Calculated properties

formula  space group  method  result
NaAsS2  P21/c  AM05  cell volume (Z = 4) 386.1 Å³
Pt3Co4Mn  R-3m  r²SCAN  volume of the conventional unit cell (hexagonal axes) 632.6 Å³; number of formula units Z 6; volume per atom 13.18 Å³